Crystal  Space group  Theory  Remark  Net moment [μB/formula unit]
Ag2BeF6  P2/c  r²SCAN  -  0.00
TiKON  Pbca, No. 61  r²SCAN  -  0.00
RhNbSb  F-43m, No. 216  r²SCAN-L  -  0.98
Co2LaAs2  I4/mmm, No. 139  HSE03  -  2.30
cobaltic fluoride (CoF3)  R-3c, No. 167  PBE  doubtful; other calculations of this phase find no net moment  2.76
Cr2LiNa3O6  C2/m, No. 12  r²SCAN  another spin order may be lower  4.00
Sc2SbS  Pnma, No. 62  r²SCAN  -  0.00
Nb4Bi3Na7O21  R3, No. 146  r²SCAN  -  0.00